DFT results

Al₃Mg₅ (space group Amm2, orthorhombic) by EAM (force field) -> V/N 20 Å³ per atom
AgTlS (space group Cmcm, orthorhombic) by optB86b-vdW -> ρ 7.49 g cm⁻³, formation energy with respect to competing phases 42 meV per atom